monolayer PtTeS stacked on monolayer WSi2N4 by r²SCAN+rVV10 (remark: unreliable, as it has next to no gap) -> adhesion energy 17.70 meV/Å², interlayer separation 3.278 Å, interfacial dipole shift 0.30 eV
monolayer ZnPS3 stacked on monolayer In2Se3-oct by r²SCAN+rVV10 -> adhesion energy 12.8 meV/Å², interlayer separation 3.50 Å, interfacial dipole shift -0.0788 eV
InOBr on MoO3 by r²SCAN+rVV10 -> adhesion energy 7.23 meV/Å², interlayer separation 3.02 Å, interfacial dipole shift -0.0101 eV
LaOI on SiH by r²SCAN+rVV10 -> adhesion energy 7.23 meV/Å², interlayer separation 2.91 Å, interfacial dipole shift -0.0257 eV
monolayer PtS2 stacked on monolayer SnS by r²SCAN+rVV10 -> adhesion energy 19.8 meV/Å², interlayer separation 3.19 Å, interfacial dipole shift 0.398 eV
MgAl2Se4 on SnS2 by r²SCAN+rVV10 (remark: unreliable, as it has next to no gap) -> adhesion energy 11.91 meV/Å², interlayer separation 3.54 Å
monolayer HfS2 stacked on monolayer PtTeS by r²SCAN+rVV10 -> adhesion energy 14.5 meV/Å², interlayer separation 3.25 Å, interfacial dipole shift -0.0634 eV
monolayer WSi2N4 stacked on monolayer In2Se3-tet by r²SCAN+rVV10 -> adhesion energy 16.1 meV/Å², interlayer separation 3.35 Å, interfacial dipole shift -0.114 eV
ScOBr on Mo0.5W0.5Te2 by r²SCAN+rVV10 -> adhesion energy 12.1 meV/Å², interlayer separation 3.72 Å, interfacial dipole shift -0.0836 eV